Computed values

Task: estimate the HSE06 + SOC result for electrons in Ag2GeTe3 in Cmc21.
Answer: Seebeck coefficient (1e+18 cm⁻³ doping, 300 K) -195 μV K⁻¹, Seebeck coefficient (1e+19 cm⁻³ doping, 300 K) -99 μV K⁻¹, Seebeck coefficient (1e+20 cm⁻³ doping, 300 K) -99 μV K⁻¹ and Seebeck coefficient (1e+21 cm⁻³ doping, 300 K) -39 μV K⁻¹

Q: What does r2SCAN+U give for Cr3VO6 in R-3?
A: The magnetic moment per atom is 0.00 Bohr magnetons per atom.

Q: What does r²SCAN give for tetragonal BaPdGa3 in I4mm?
A: The spectral width of the hyperbolic regime is 0.00 eV and the avg. Im ε_inter for λ from 800 to 2500 nm is 37.

Task: estimate the HSE06 result for the (11-20) hexagonal KZnSb surface in P6_3/mmc (6.7 Å thin film).
Answer: surface electron affinity (EA) 2.85 eV

Q: What does r²SCAN give for monoclinic Cs2Li2PuO4 in C2/m?
A: The magnitude of the Pu spin magnetic moment with spin-orbit coupling is 3.38 μ_B.

Task: estimate the r²SCAN result for hexagonal Hf3Mn2In3 in P-62m.
Answer: modulus of elasticity in shear 49.1 GPa, elastic modulus (E) 125 GPa, Poisson's ratio ν 0.28, density ρ 10.4 g/cm^3, B 91.5 GPa and AU 2.0

Task: estimate the r²SCAN result for hexagonal Th7Rh3 in P6_3mc.
Answer: ε2^inter(0.5 eV) 163, ε2^inter(0.75 eV) 107, ε2^inter(1 eV) 75, ε2^inter(1.25 eV) 52, ε2^inter(1.5 eV) 39 and ε2^inter(2 eV) 23

Task: estimate the BEEF-vdW result for trigonal Ag2ThBr6 in P-31m.
Answer: min. optical phonon freq. at Γ (imag. as negative) 18.84 cm^-1

Q: What does HSE06 give for monoclinic Ca2Ti2SnSiO10 in C2 (+1.5% (010) biaxial strain)?
A: The min. optical phonon freq. at Γ (imag. as negative) is -219.8 cm^-1.

Q: What does HSE06 + SOC give for free carriers (electrons) in monoclinic Rb2(H3PO4)(SeO4) in Pc?
A: The (S²σ/τ)_max at T = 300 K is 3.2 ×10¹⁰ W/(m K² s), the (S²σ/τ)_max at T = 600 K is 8.6 ×10¹⁰ W/(m K² s) and the (S²σ/τ)_max at T = 900 K is 15 ×10¹⁰ W/(m K² s).

Task: estimate the r²SCAN result for monoclinic Y2AgNpO8 in C2/m.
Answer: electron mass parallel to the b-axis 41 m_e

Q: What does r2SCAN+U and HSE06 give for Ga4Cr2O9 in P-3c1?
A: The total (electronic + ionic) dielectric constant is 12.7.

Q: What does HSE06 give for Ge_Si at the TiN(001)/Si(001) interface (1.35×10¹⁴ cm⁻²) (remark: a coarse k-mesh; an idealized interface; the same calculation in r2SCAN failed its lab check)?
A: The ΔSBH for electrons (doped − undoped) is -0.01 eV.

Q: What does r²SCAN give for hexagonal SrTaGe3 in P6_3/mmc?
A: The E_form is -0.43 eV per atom.

Task: estimate the r²SCAN result for Si→Te substitution at the MoSi2(110)/Si(111) junction interface (1.95×10¹⁴ cm⁻²) (remark: the contact is strongly strained; a lone dopant may differ; an idealized interface; this method failed its lab check).
Answer: solute segregation energy ΔE_seg referenced to a bulk-like site in Si -1.73 eV and segregation energy from bulk MoSi2 -3.52 eV

Q: What does r²SCAN give for monoclinic YbNbF7 in P2_1/m?
A: The 2p orbital population per F atom (occupied states) is 5.5 and the fluorine 2p band centre (filled states only, Fermi level at zero) is -6.72 eV.